DFT results

- tetragonal BaFeO3 (I4/mmm): hybrid DFT (HSE06) unit cell volume (Z = 4) 250.6 Å³, volume per atom 12.53 Å³
- tetragonal zinc tin diphosphide (ZnSnP2) (P-4m2): optB88-vdW unit cell volume (4 atoms) 94.34 Å³
- monoclinic SrOCl (C2/m): MACE-MPA-0+D3(BJ) (machine-learned potential) cell volume 245.8 Å³, number of formula units Z 4, volume per atom 20.49 Å³
- monoclinic VW3Co4Ge4 (Pm): MACE-MPA-0 (machine-learned potential) unit-cell volume 158.0 Å³, number of formula units Z 1
- tetragonal titanium digermanide (TiGe2) (I4/mmm): DFT (r2SCAN) unit cell volume 96.37 Å³, number of formula units Z 2
- tetragonal Y4Mg5Zr (P4/mmm): DFT (r2SCAN) cell volume 265.6 Å³, number of formula units Z 1
- tetragonal TiPd2Zn (P4/mmm): vdW-DF-cx unit-cell volume (Z = 1) 58.67 Å³
- tetragonal BaPbRhGe2 (I4mm): DFT (r2SCAN) unit cell volume (10 atoms) 238.1 Å³
- tetragonal InAl2N3 (I-4m2): DFT-PBEsol unit cell volume (Z = 2) 143.7 Å³
- monoclinic TiVN2 (C2/m): r²SCAN+rVV10 unit cell volume 71.86 Å³, number of formula units Z 2, volume per atom 8.983 Å³
- CsAs2Te4 (P-1): r²SCAN+rVV10 conventional cell volume 514.6 Å³, number of formula units Z 2, volume per atom 36.76 Å³
- wurtzite gallium(III) antimonide (P63mc): DFT (r2SCAN) cell volume (4 atoms) 115.3 Å³, volume per atom 28.81 Å³
- hexagonal KScTe2 (P63/mmc): DFT-PBEsol unit cell volume 251.3 Å³, number of formula units Z 2
- dimorphite (tetraarsenic trisulfide) (Pnma): revPBE (remark: it relaxed far from the starting structure) unit-cell volume 1799 Å³, number of atoms in the cell 28
- tetragonal Li2CdSiS4 (I-4): DFT (r2SCAN) cell volume 333.5 Å³, number of formula units Z 2, volume per atom 20.85 Å³
- monoclinic Cd4Mg6TeS3Se6 (Pm): MACE-MPA-0 (machine-learned potential) unit cell volume (20 atoms) 556.7 Å³
- rhombohedral Ag2MgHgF6 (R-3): r²SCAN+SOC volume of the conventional unit cell (hexagonal axes) 409.1 Å³, number of formula units Z 3, volume per atom 13.64 Å³
- rock-salt titanium(III) nitride (Fm-3m): DFT-PBE conventional cell volume (Z = 4) 76.84 Å³
- PbIrF6 (R-3): hybrid DFT (HSE06) unit-cell volume (hexagonal axes) 442.8 Å³, number of formula units Z 3
- Mg3N2 (R-3c): DFT (r2SCAN) unit cell volume (hexagonal axes, 30 atoms) 358.8 Å³
- LiIn3Sb2Te2 (P-4m2): optB86b-vdW cell volume V (8 atoms) 274.4 Å³
- tetragonal SrNiSn3 (I4mm): PET-OMat-S (machine-learned potential) volume of the unit cell (Z = 2) 251.1 Å³
- LiLaBi2 (P4/nmm): DFT (r2SCAN) unit-cell volume 229.6 Å³, number of atoms in the cell 8
- BiSeI (P63mc): optPBE-vdW volume of the conventional unit cell (6 atoms) 219.7 Å³